When LaPt2Si (Cmcm) is calculated with the RPA on formation and cohesion (on r2SCAN's orbitals), the formation energy by the RPA is -1.10 eV per atom.
We ran the RPA on formation and cohesion (on r2SCAN's orbitals) on K₂CdSn intermetallic (Cmcm) (remark: from white Sn) and found that its formation energy by the RPA is -0.26 eV per atom.